Simulation summary

Calculations on Ag₂CuSn (F4̄3m, no. 216) with r2SCAN yield an energy above hull (E_hull) of 118 meV/atom, a cohesion energy of 3.11 eV per atom, an electronic density of states at the Fermi level N(EF) of 0.22 per eV per atom, an unrenormalized Sommerfeld coefficient γ0 of 2.08 mJ/(mol K²), a D_calc of 9.49 g cm⁻³ and a formation energy with SOC of 0.120 eV per atom.
With PBEsol+DMFT, we obtain for ZrNbRu₂ (Fm3̄m, no. 225) an electronic specific-heat coefficient γ of 8.752 mJ/(mol K²).